First-principles data

| formula | method | work of separation W_sep [J m⁻²] | shortest nearest-neighbour distance across the interface [Å] | interface dipole barrier [eV] |
|---|---|---|---|---|
| P21/c Ba2TiO4(10-1) on F-43m TaRuSb(110) | r2SCAN+rVV10 | 1.71 | 1.92 | -2.43 |
| I-42d CuAlSe2(110) on Fm-3m CeO2(110) | r2SCAN+rVV10 | 1.71 | 1.75 | 1.89 |